Crystal  Symmetry  Functional  Result
δ-HAlO2  Pnnm  PBEsol  conventional cell volume 55.45 Å³; number of formula units Z 2; volume per atom 6.931 Å³
orthorhombic Pd2Co2Ni2Si3  Amm2  PBEsol  conventional cell volume 212.4 Å³; number of atoms in the cell 18
trigonal TlAgTeCl6  P312  r²SCAN+rVV10  conventional cell volume 272.6 Å³; number of atoms in the cell 9
orthorhombic SnZn4Te5  Imm2  MACE-MPA-0 (machine-learned potential)  conventional cell volume (Z = 2) 655.6 Å³; volume per atom 32.78 Å³